First-principles data

At the r²SCAN+rVV10 level, AuBaPuTe3 (Cmcm) shows an average Ba Bader charge of 1.41 e, an average Au Bader charge of -0.42 e, an average Pu Bader charge of 1.58 e and an average Te Bader charge of -0.86 e. According to r²SCAN+U, NaYbCu2F8 (I422) has an average Na Bader charge of 0.91 e, an average Yb Bader charge of 2.36 e, an average Cu Bader charge of 1.43 e and an average F Bader charge of -0.77 e. According to r²SCAN+rVV10, AgCaSnTe3 (P21/m) has an average Ag Bader charge of 0.02 e, an average Ca Bader charge of 1.47 e, an average Sn Bader charge of 0.80 e and an average Te Bader charge of -0.76 e. According to r²SCAN+rVV10, YAgBi2S5 (Cmc21) has an average Ag Bader charge of 0.38 e, an average Y Bader charge of 2.00 e, an average Bi Bader charge of 1.34 e and an average S Bader charge of -1.01 e.